Compound, Symmetry, Theory, Remark, Result
3R-MoTe2, "R3m, rhombohedral", r²SCAN+rVV10, -, net magnetic moment 0.00 μB/formula unit
ZnIr2Se4, Fd-3m, r²SCAN+rVV10, -, magnetic moment per formula unit 0.00 μB
NbCuAu3As3, "P3, trigonal", r²SCAN+rVV10, -, total spin moment 0.00 μB/formula unit
TbCu4In, "F-43m, cubic", DFT (r2SCAN), 4f moments left out, net moment per formula unit 0.00 μB
stannite Cu2MnSnSe4, "I-42m, tetragonal", hybrid DFT (HSE06), -, magnetic moment 0.00 μB per formula unit
SrCaMo2O6, P21/m, r²SCAN+U, -, magnetic moment per formula unit 0.00 μB
Rh2BeSi2, "P-3m1, trigonal", DFT (r2SCAN), -, total spin moment per formula unit 0.00 μB
Sc3Fe2Si3, "Cmcm, orthorhombic", DFT-PBEsol, -, total spin moment 0.00 μB per formula unit
NaCu2VO4, "I-42m, tetragonal", r²SCAN+U, -, net moment 0.00 μB/formula unit
TiNb5SnTe, "Fmmm, orthorhombic", r²SCAN+rVV10, the magnetic order is undecided, magnetic moment 0.00 μB/formula unit
PdSeO3, "P21/m, monoclinic", r²SCAN+rVV10, -, net magnetic moment 0.00 μB per formula unit
LuAuGe, P63mc, DFT (r2SCAN), -, total magnetic moment 0.00 μB per formula unit